HfZrNiCu (Amm2) | r2SCAN meta-GGA | volume of the conventional unit cell: 133.9 Å³ | number of formula units Z: 2